1. ZrPtAl5 (P4/mmm): r2SCAN shear modulus 68.2 GPa, Young's modulus 173 GPa, Poisson ratio 0.27, density 5.82 g/cm³, hydrostatic bulk modulus 123 GPa, universal anisotropy index 0.18
2. BaSr3Bi4O12 (P1): r2SCAN shear modulus 53.1 GPa, Young's modulus 138 GPa, Poisson ratio 0.31, density 7.51 g/cm³, hydrostatic bulk modulus 118 GPa, universal anisotropy index 0.15
3. TiCuIn (P63/mmc): r2SCAN shear modulus 56 GPa, Young's modulus 143 GPa
4. C12H28N6NiO6 (P-1): r2SCAN+rVV10 shear modulus 8.2 GPa, Young's modulus 21.2 GPa, Poisson ratio 0.29, density 1.67 g/cm³, hydrostatic bulk modulus 16.6 GPa, universal anisotropy index 0.98